DFT results

Ti2HgI2Br2 (C2/m) was studied in HSE (remark: doubtful: it relaxed to a cell whose proportions differ from the given one's by over 8%), where its calculated band-gap energy equals 0.50 eV.

Within r²SCAN, Na6O(SO4)2 (Fm-3m) is found to have an elastic stiffness constant C11 of 86.1 GPa, an elastic stiffness constant C12 of 30.0 GPa and an elastic stiffness constant C44 of 21.6 GPa.

Y3Au2Si4 (C2/m) was studied in r²SCAN, where its free-carrier plasma energy without interband screening equals 3.44 eV, its unscreened plasma energy (minimum over polarisation directions) equals 2.99 eV, its energy of the lowest-lying plasmon equals 15.30 eV, its solar absorptance of an opaque sample equals 49 %, its T_vis of a 10 nm film equals 28 % and its width of the energy range where the principal components of Re ε differ in sign equals 0.00 eV.

WSi2 on H-terminated diamond(111) was studied in r2SCAN with HSE06 band edges (remark: this method failed its lab check), where its Schottky barrier to the conduction band equals 4.80 eV and its Schottky barrier to the valence band equals 0.50 eV.

KBiZr2O6 (P4mm, tetragonal) was studied in HSE, where its E_f equals -2.65 eV per atom.

tetragonal SrTiN2(001)/emplectite BiCuS2(001) was studied in r2SCAN+rVV10, where its ideal work of separation equals 0.835 J/m^2, its shortest distance across the interface equals 1.93 Å and its dipole-induced potential shift at the interface equals -2.18 eV.

Pd6Pt2Sn (C2/m) was studied in r²SCAN, where its reflectance at 450 nm equals 60 %, its reflectance at 550 nm equals 65 %, its reflectance at 633 nm equals 69 % and its reflectance at 650 nm equals 69 %.

A Si substitutional on N in Cu(C4H4N2)(SCN) (P21, monoclinic) (site 2a at 0.23 0.88 0.29, in equilibrium with the phases into which the crystal would decompose) was studied in r2SCAN+rVV10 with HSE06 band edges, where its formation energy at the VBM for charge state -1 equals 5.00 eV.

Sc2MgRh4In (P4/mmm, tetragonal) was studied in r²SCAN, where its ε1 at 633 nm equals -6.3 and its optical dielectric constant (imaginary part, 633 nm) equals 14.

Within r2SCAN with HSE06 band edges, Be on B's site in RbZn4(BO3)3 (P2/c) (site 2f at 0.5 0.65 0.25, in the growth that favours it most) (remark: further charges may be stable) is found to have a formation energy at the VBM for charge state +1 of 2.79 eV, a formation energy at the VBM for charge state 0 of 2.35 eV and a formation energy at the VBM for charge state -1 of 3.53 eV.

orthorhombic ErCrO3 was studied in r2SCAN+U, where its m*_DOS (electrons) equals 4.0 m_e, its Nc at 300 K equals 2e+20 per cm³, its energy difference from the first conduction band to the next with the same spin equals 0.00 eV, its mh equals 3.8 m_e, its DOS effective mass m*_DOS (holes) equals 8.3 m_e and its effective density of states in the valence band at 300 K equals 6e+20 per cm³.

Negative charge carriers (e⁻) in Sr2O(CN2) (R-3m, rhombohedral) was studied in HSE06 + SOC, where its Seebeck coefficient (1e+18 cm⁻³ doping, 600 K) equals -681 uV/K, its Seebeck coefficient (1e+19 cm⁻³ doping, 600 K) equals -483 uV/K, its Seebeck coefficient (1e+20 cm⁻³ doping, 600 K) equals -288 uV/K and its Seebeck coefficient (1e+21 cm⁻³ doping, 600 K) equals -118 uV/K.

rhombohedral Sb2Se3 (R-3m, rhombohedral) was studied in HSE06 with spin-orbit coupling, where its difference between the direct and fundamental band gaps (HSE06+SOC) equals 0.00 eV and its HSE06 band gap reduction due to spin-orbit coupling equals 0.13 eV.

Within GGA-PBEsol, a neutral missing N atom in In4NP3 (Amm2, orthorhombic) (32-atom cell, from the pure elements) is found to have a defect formation enthalpy ΔHf of 0.59 eV.

Within r2SCAN+U, Cu3In2CmO6 (C2/m) is found to have a B0 of 128 GPa.

Cs3Ca2Br7 (I4/mmm) was studied in r2SCAN+rVV10, where its mean atomic volume equals 38.5 Å³/atom.